LiNa₂CuO₂ (I4/mmm) was studied in r2SCAN, where its lowest optical phonon at the zone centre (negative if imaginary) equals 161.6 cm⁻¹, its mean electronic relative permittivity equals 3.612, its long-wavelength refractive index (mean over directions) equals 1.901 and its birefringence (extraordinary less ordinary index) equals 0.108.

NaAlSe2 (P-3m1) was studied in HSE06, where its lowest optical phonon at the zone centre (negative if imaginary) equals 121.6 cm⁻¹.